When LaAgSe2 (space group R-3m) is calculated with r²SCAN+rVV10, the mean atoms-in-molecules (AIM) basin volume for Ag is 20.5 Å3, the mean atoms-in-molecules (AIM) basin volume for La is 21.6 Å3 and the mean atoms-in-molecules (AIM) basin volume for Se is 30.1 Å3.
We ran r2SCAN on Sr2LaPd4Ge4 (space group Immm) and found that its mean atoms-in-molecules (AIM) basin volume for Sr is 18.4 Å3, its mean atoms-in-molecules (AIM) basin volume for La is 22.9 Å3, its mean atoms-in-molecules (AIM) basin volume for Pd is 23.1 Å3 and its mean atoms-in-molecules (AIM) basin volume for Ge is 21.6 Å3.
When SmRh3Si2 (space group P6/mmm) is calculated with r2SCAN, the mean atoms-in-molecules (AIM) basin volume for Sm is 17.8 Å3, the mean atoms-in-molecules (AIM) basin volume for Rh is 18.5 Å3 and the mean atoms-in-molecules (AIM) basin volume for Si is 11.7 Å3.
We ran r²SCAN+rVV10 on Ba2PdBi3 (space group Pmm2) and found that its mean atoms-in-molecules (AIM) basin volume for Ba is 29.9 Å3, its mean atoms-in-molecules (AIM) basin volume for Pd is 29.4 Å3 and its mean atoms-in-molecules (AIM) basin volume for Bi is 40.5 Å3.